First-principles data

At the r²SCAN+rVV10 level, Bi2La4AsSe (#10) shows a C46 of 19.7 GPa. At the r²SCAN and HSE06 level, BiSr4O7 (#4) shows a C11 of 165 GPa, a C12 of 49.9 GPa, a C13 of 80.0 GPa, a C22 of 118 GPa, a C23 of 57.0 GPa and a C33 of 144 GPa. At the DFT-r2SCAN level, Ga2Co4La2Ca (#12) shows a C44 of 43.7 GPa, a C55 of 14.7 GPa, a C66 of 12.4 GPa, a C15 of 2.0 GPa, a C25 of -5.1 GPa and a C35 of 8.2 GPa. At the DFT-r2SCAN level, Cu2ZrP2 (#63) shows a C44 of 71.0 GPa, a C55 of 93.4 GPa and a C66 of 72.2 GPa. At the r²SCAN+rVV10 level, Mg2PbCl6 (#162) shows a C11 of 68.8 GPa, a C12 of 33.5 GPa, a C13 of 30.3 GPa, a C33 of 49.5 GPa, a C44 of 21.0 GPa and a C15 of 9.0 GPa. According to r²SCAN+U and HSE06, SnCrLaCaO6 (#7) has a C44 of 98.3 GPa, a C55 of 85.7 GPa, a C66 of 92.3 GPa, a C15 of -1.1 GPa, a C25 of 0.5 GPa and a C35 of 1.0 GPa. At the r²SCAN+rVV10 level, BaP15 (#2) shows a C24 of 10.7 GPa, a C25 of -4.1 GPa, a C26 of 41.0 GPa, a C34 of -1.0 GPa, a C35 of 3.0 GPa and a C36 of 0.3 GPa. According to DFT-r2SCAN, Ti3O2 (R-3c) has a C11 of 382 GPa, a C12 of 102 GPa, a C13 of 164 GPa, a C33 of 322 GPa, a C44 of 130 GPa and a C14 of -16.6 GPa.